Calculated properties

With r²SCAN, we obtain for YMo2Fe2 [I4/mmm] a magnetic moment of 0.00 μB/formula unit.
Calculations on triclinic PdAl8Si7O28 [#1] with r²SCAN yield a magnetic moment of 4.00 μB/formula unit.
Calculations on hexagonal LiReO4 [#186] with r²SCAN yield a magnetic moment of 0.00 μB/formula unit.
Calculations on β-LuAlB4 with r²SCAN yield a magnetic moment of 0.00 μB/formula unit.